Sc3CO2 [Immm] by DFT-r2SCAN → unit cell volume 138.7 Å³, number of formula units Z 2